| formula | symmetry | theory | result |
|---|---|---|---|
| Ca4MgAu5 | P4/mmm | r²SCAN | total DOS at the Fermi energy calculated with SOC 0.50 per eV per atom |
| Sr2Zn3Sn | Fmmm | r²SCAN | total DOS at the Fermi energy calculated with SOC 0.53 per eV per atom |
| Sr3Co2CmO8 | Cm | r2SCAN+U | total DOS at the Fermi energy calculated with SOC 0.08 per eV per atom |
| V2IrN | R3m | r²SCAN | total DOS at the Fermi energy calculated with SOC 0.74 per eV per atom; atomization energy per atom with SOC 6.04 eV atom⁻¹ |
| Hf3Pd2ZnAl3 | P-62m | r²SCAN | total DOS at the Fermi energy calculated with SOC 0.44 per eV per atom |
| Hf6PdAs2 | P-62m | r²SCAN | total DOS at the Fermi energy calculated with SOC 0.54 per eV per atom |
| Ag2Au6Ge | Cmmm | r²SCAN | total DOS at the Fermi energy calculated with SOC 0.32 per eV per atom |
| La4SbAsTe2 | P2/m | r2SCAN+rVV10 | total DOS at the Fermi energy calculated with SOC 0.44 per eV per atom |
| NaAmBO3 | C2/m | r²SCAN | total DOS at the Fermi energy calculated with SOC 0.23 per eV per atom |
| RbCr2SnO8 | C2/m | r2SCAN+U | total DOS at the Fermi energy calculated with SOC 0.24 per eV per atom |
| ScHf5Fe4 | P4/mmm | r²SCAN | total DOS at the Fermi energy calculated with SOC 0.37 per eV per atom; atomization energy per atom with SOC 5.33 eV atom⁻¹ |
| Sc4GaSbO | Cmcm | r²SCAN | total DOS at the Fermi energy calculated with SOC 0.56 per eV per atom |
| YScAu4Ga2 | R-3m | r²SCAN | total DOS at the Fermi energy calculated with SOC 0.44 per eV per atom |
| FeIrPt2 | Cmmm | r²SCAN | total DOS at the Fermi energy calculated with SOC 0.79 per eV per atom; atomization energy per atom with SOC 5.48 eV atom⁻¹ |
| Ni2RhIrAl4 | R-3m | r²SCAN | total DOS at the Fermi energy calculated with SOC 0.62 per eV per atom; atomization energy per atom with SOC 5.23 eV atom⁻¹ |
| Sr2Mg3Pt2 | C2/m | r²SCAN | total DOS at the Fermi energy calculated with SOC 0.46 per eV per atom |
| La3Pt3Bi4 | I-43d | r2SCAN+rVV10 | total DOS at the Fermi energy calculated with SOC 0.75 per eV per atom |
| VMnFeIr | F-43m | r²SCAN | total DOS at the Fermi energy calculated with SOC 0.40 per eV per atom; atomization energy per atom with SOC 5.00 eV atom⁻¹ |
| Gd3Os | Pnma | r²SCAN | total DOS at the Fermi energy calculated with SOC 0.69 per eV per atom |
| Hf2CoAl3 | P63/mmc | r²SCAN | total DOS at the Fermi energy calculated with SOC 0.51 per eV per atom; atomization energy per atom with SOC 5.10 eV atom⁻¹ |
| La6AuGa | I4/mmm | r²SCAN | total DOS at the Fermi energy calculated with SOC 0.98 per eV per atom |
| Y2Ir2Ge | C2/c | r²SCAN | total DOS at the Fermi energy calculated with SOC 0.62 per eV per atom |
| NaAuGe | Imm2 | r²SCAN | total DOS at the Fermi energy calculated with SOC 0.27 per eV per atom |
| Ti5Sb | P-62m | r²SCAN | total DOS at the Fermi energy calculated with SOC 1.00 per eV per atom |